## Sc2C in P-3m1
DFT (PBE) results
cell volume (3 atoms): 54.36 Å³
volume per atom: 18.12 Å³

## tetragonal β-Bi$_{2}$O$_{3}$
PET-OMAD-S (machine-learned potential) results
volume of the conventional unit cell (Z = 4): 334.5 Å³

## HfNi in P4/nmm
DFT (PBEsol) results
cell volume V: 62.49 Å³
number of atoms in the cell: 4

## LaMo2Si2C in P4/mmm
PET-OMAD-S (machine-learned potential) results
unit cell volume: 96.00 Å³
number of formula units Z: 1

## Bi-I
r2SCAN meta-GGA results
unit-cell volume (hexagonal axes, 6 atoms): 219.5 Å³

## anatase TiO2 in I41/amd
r2SCAN+U results
unit cell volume (12 atoms): 137.6 Å³

## Ba2PCl in R-3m
SevenNet-l3i5 (machine-learned potential) results
conventional cell volume (hexagonal axes): 429.0 Å³
number of formula units Z: 3

## SnSiGe2 in R3m
GFN1-xTB (tight binding) results
volume of the conventional unit cell (hexagonal axes, 12 atoms): 304.0 Å³
volume per atom: 25.33 Å³

## BiSbYb in Cmcm
DFT (PBE) results
cell volume: 346.7 Å³
number of formula units Z: 4
volume per atom: 28.89 Å³

## Al$_{2}$FeHgRh$_{4}$ in P4/mmm
MACE-MPA-0 (machine-learned potential) results
cell volume V: 117.5 Å³
number of formula units Z: 1
volume per atom: 14.69 Å³

## CuAl5 in P-3m1
rev-vdW-DF2 results
unit-cell volume: 93.23 Å³
number of formula units Z: 1
volume per atom: 15.54 Å³

## AlBO$_{3}$ in P6$_{3}$22
r2SCAN meta-GGA results
cell volume V: 80.70 Å³
number of atoms in the cell: 10

## double perovskite Ba$_{2}$CuO$_{6}$Os
SevenNet-0 (machine-learned potential) results
volume of the conventional unit cell: 279.4 Å³
number of atoms in the cell: 20

## CSiSn$_{3}$ in R3m
HSEsol results
unit cell volume (hexagonal axes): 678.4 Å³
number of formula units Z: 6
volume per atom: 22.61 Å³

## BeCd$_{2}$O$_{3}$ in Cmc2$_{1}$
HSE06 hybrid DFT results
cell volume (24 atoms): 289.4 Å³

## Fe5CoMn6 in Immm
DFT (PBEsol) results
remark: doubtful
unit cell volume (Z = 2): 246.7 Å³

## TiMo3 in Cmmm
SevenNet-l3i5 (machine-learned potential) results
unit-cell volume (8 atoms): 128.1 Å³

## Cu$_{3}$Se$_{3}$TaTe in R3m
DFT (PBEsol) results
volume of the unit cell (hexagonal axes, 24 atoms): 546.7 Å³

## Al$_{3}$C$_{4}$Si$_{2}$Ti$_{3}$ in P$\bar{3}$m1
AM05 results
unit cell volume (12 atoms): 140.6 Å³

## BeGeN2 in I-42d
HSE06 hybrid DFT results
unit cell volume (Z = 4): 146.0 Å³
volume per atom: 9.123 Å³

## Ba$_{3}$GdInS$_{6}$ in R$\bar{3}$c
r2SCAN+rVV10 results
unit-cell volume (hexagonal axes, 66 atoms): 1757 Å³

## GeHfIrMn in F$\bar{4}$3m
HISS results
unit cell volume (Z = 4): 232.5 Å³

## HfSe$_{4}$Zr in C2/m
PET-OMat-S+D3(BJ) (machine-learned potential) results
cell volume (12 atoms): 291.9 Å³

## Pb4GeS2Se3 in R-3m
r2SCAN+SOC results
cell volume V (hexagonal axes, Z = 3): 800.5 Å³

## Al$_{4}$CuPt in Cmme
EAM (force field) results
remark: doubtful: it relaxed to a cell whose proportions differ from the given one's by over 8%
cell volume V (Z = 4): 394.8 Å³

## AgCoMg$_{2}$ in P4/mmm
DFT (PBEsol) results
cell volume: 61.64 Å³
number of formula units Z: 1
volume per atom: 15.41 Å³

## Nb$_{3}$Nd$_{2}$Si$_{4}$ in Pnma
r2SCAN meta-GGA results
unit cell volume: 685.4 Å³
number of atoms in the cell: 36
volume per atom: 19.04 Å³

## AgBa$_{2}$O$_{3}$ in Immm
r2SCAN meta-GGA results
cell volume: 218.2 Å³
number of atoms in the cell: 12

## FeMnO3 in P21/m
DFT (PBEsol) results
unit cell volume: 100.9 Å³
number of formula units Z: 2

## AlLaSe$_{3}$ in P6$_{3}$/mmc
SevenNet-l3i5 (machine-learned potential) results
unit cell volume (Z = 2): 282.2 Å³
volume per atom: 28.22 Å³

## O$_{8}$SiSnZn$_{4}$ in I$\bar{4}$
DFT-LDA results
volume of the unit cell: 325.6 Å³
number of atoms in the cell: 28

## La$_{2}$Sn$_{2}$Zn in C2/m
r2SCAN meta-GGA results
unit cell volume (Z = 4): 571.8 Å³
volume per atom: 28.59 Å³